DFT results

When CrPdPt2 (space group P4/mmm) is calculated with r2SCAN meta-GGA, the theoretical VBM–CBM gap is 0.00 eV.

We ran GW (G₀W₀@HSE06) on Ca2SbN3 (space group C2/c) and found that its theoretical VBM–CBM gap is 2.83 eV.